Simulation summary

At the r2SCAN meta-GGA level, NiFe₂Mn in I4/mmm shows an electrons per atom (filled shells, Mn 3d) of 5.6, a band centre from the Fermi level (filled shells, Mn 3d) of -3.51 eV, an electrons per atom (filled shells, Fe 3d) of 6.7, a band centre from the Fermi level (filled shells, Fe 3d) of -3.05 eV, an electrons per atom (filled shells, Ni 3d) of 8.8 and a band centre from the Fermi level (filled shells, Ni 3d) of -2.39 eV.
At the derived from diffusion Monte Carlo on cohesion (with LDA's fixed nodes) and from the RPA on formation and cohesion (on r2SCAN's orbitals) level, Al₂BeSiN₄ in Pc shows a shortfall of the RPA's cohesive energy of 0.22 eV per atom.
At the r2SCAN with HSE06 band edges level, interstitial calcium in ordered Ba₁.₅Ca₀.₅Si in Ibam (growth conditions giving the lowest defect formation energy) (remark: further charges may be stable) shows a formation energy with Fermi level in mid gap of 0.74 eV.
According to r2SCAN meta-GGA, BeSe in P63/mmc has a density of 4.92 g/cm³, an energy above competing phases of 565 meV/atom and a cohesive energy of 3.54 eV/atom. Measurements on BeSe (F-43m) find a cohesive energy of 725 kJ/mol (heats of formation). Measurements on BeSe (sphalerite, F-43m) find a density of 4.315 g/cm³.
According to HSE06 hybrid DFT, Co₂Fe₃WP₆O₂₄ in R3 has a calculated band gap of 2.00 eV.
According to r2SCAN meta-GGA, In₂Au₈Ge in Immm has a nearest neighbours (Au–Au) of 2.82 Å, a nearest neighbours (Au–In) of 2.82 Å and a nearest neighbours (Au–Ge) of 2.83 Å.
According to GGA-PBEsol, ordered Ta₀.₃₇₅Nb₀.₆₂₅ in Im-3m has a volume of 17.6 Å³ per atom.
At the PET-OMAD-S+D3(BJ) (machine-learned potential) level, Be₄Si₃CN₈ in C2 shows a transverse speed of sound in a polycrystal of 7.544 km/s and an elastic Debye temperature of 1257 K.
At the r2SCAN meta-GGA level, GaCr₅ in Cmmm shows a bulk modulus of 111 GPa.
According to HSE06 + spin-orbit coupling, conduction electrons in Bi₄GeS₇ in Cm has a Seebeck coefficient at 900 K (doping 1e+18 per cm³) of -227 μV/K, a Seebeck coefficient at 900 K (doping 1e+19 per cm³) of -271 μV/K and a Seebeck coefficient at 900 K (doping 1e+20 per cm³) of -128 μV/K.
At the PET-MAD-S 1.6 (machine-learned potential) level, PtNb₂Zr in Ama2 (pressurized to 3 GPa) shows a volume of 17.8 Å³ per atom.
At the r2SCAN+rVV10 shifted to the HSE06 gap level, HgCl in I4/mmm shows an onset of direct absorption at 1 per μm of 3.93 eV, a calculated onset above band gap of 0.63 eV, an onset of direct absorption at 10 per μm of 3.96 eV, a direct absorption at 589 nm of 0.00 per μm and an efficiency of an ideal solar cell 0.5 μm thick by direct absorption of 0.0 %.
At the SevenNet-l3i5 (machine-learned potential) level, a (110)-oriented CuAgYLa surface in P4mm (film thickness 10.0 Å) shows a surface energy of 0.54 J/m².
According to r2SCAN+rVV10 with HSE06 band edges, AlGaAs₂ (100) [zincblende (110)] with a silica (100) [I-42d] overlayer has a valence offset (film less substrate) of -4.22 eV and a conduction offset (film less substrate) of 1.86 eV.
According to r2SCAN meta-GGA, Ba₃O₂S in P-3m1 has an electron Frohlich coupling of 2.85, an electron polaron binding of 121 meV, an electron polaron mass of 0.96 m_e, a hole Frohlich coupling of 4.84 and a hole polaron binding of 212 meV.
At the r2SCAN meta-GGA level, HfSc₂Si₂ in P4/mbm shows a colour CIELAB (L*) of 73, a colour CIELAB (a*) of 1, a colour CIELAB (b*) of 2 and a colour CIELAB (C*) of 2.
According to r2SCAN meta-GGA, Nb₅PbSe₈ in C2/m has an elastic constant (C46) of 7.5 GPa.
At the r2SCAN meta-GGA level, YCoSi in P4/nmm shows a plasma frequency of 2.26 eV, a rms Fermi velocity of 2.80 ×10⁵ m/s, a resistivity times mean free path of 30.0 ×10⁻¹⁶ Ω m², a lowest plasma frequency of 1.65 eV, a highest plasma frequency of 2.50 eV and a resistivity times mean free path along best axis of 24.6 ×10⁻¹⁶ Ω m².
According to HSE06 + spin-orbit coupling, conduction electrons in GaZnAgS₃ in Cm has a Seebeck coefficient at 900 K (doping 1e+18 per cm³) of -438 μV/K, a Seebeck coefficient at 900 K (doping 1e+19 per cm³) of -246 μV/K and a Seebeck coefficient at 900 K (doping 1e+20 per cm³) of -95 μV/K.
At the r2SCAN meta-GGA level, a (100)-oriented RbBF₄ surface in Pnma (terminated by F (out of 3 F), with B, 2 F (out of 3 F) and F beneath, from the bulk band edges) shows a surface ionization energy of 10.09 eV.
According to r2SCAN meta-GGA, PdNa₂Cl₄ in P4/ncc has a field gradient Vzz (Na) of -0.44 ×10²¹ V/m², a field gradient's asymmetry (Na) of 0.77, a quadrupole coupling size (Na) of 1.10 MHz, a highest NQR line (Na) of 0.602 MHz, a field gradient Vzz (Cl) of 17.1 ×10²¹ V/m² and a field gradient's asymmetry (Cl) of 0.11.
At the r2SCAN meta-GGA level, CaMgRhGe2 in I-4m2 shows a wavelength (dip in reflectance) of 570 nm and a reflectance (dip in reflectance) of 38 %.
According to r2SCAN, with independent particles, post-spinel Ru₂NaO₄ has a film's extinction coefficient k at 193 nm of 1.35, a film's refractive index n at 193 nm of 2.60 and a thickness for an optical density of 3 at 193 nm of 76 nm.
At the r2SCAN + spin-orbit coupling level, free holes in orthorhombic Ca₃AsN shows a highest power factor over relaxation time (with a coefficient of at least 100 microvolt per K, 300 K) of 5.8 ×10¹⁰ W/(m K² s).